First-principles data

When delafossite copper scandium oxide (#166) (temperature: 300, grain: 20) is calculated with Boltzmann equation in r²SCAN+U, the mean lattice thermal conductivity at 300 K by the Boltzmann equation in r2SCAN+U is 24.47 W/(m K), the lattice thermal conductivity in its worst direction at 300 K by the Boltzmann equation in r2SCAN+U is 20.50 W/(m K), the mean width of the phonons, as a share of their frequency, at 300 K by the Boltzmann equation in r2SCAN+U is 1.60 %, the share of the lattice thermal conductivity that is tunnelling between modes at 300 K by the Boltzmann equation in r2SCAN+U is 0.62 % and the mean lattice thermal conductivity in r2SCAN+U at 300 K in grains of 20 nm is 8.0 W/(m K).